[r2SCAN, with a core hole] CeMn2Si2C in P4/mmm, element: C: mean C 1s BE (with core hole) = 282.33 eV, site-to-site spread in C 1s binding energy (max − min) = 0.00 eV